Simulation summary

Crystal & Symmetry & System & Functional & Direction-averaged surface stress (tensile positive) [N/m] \\
\hline
MgTa2O6 & P42/mnm & (100) surface, ending in 3 O over MgTa2 & DFT (r2SCAN) & -0.1 \\
Ti$_4$GaC$_2$(010) surface & Cmcm, no. 63 & terminated by half a plane of Ti, with Ti beneath & DFT (r2SCAN) & -0.1 \\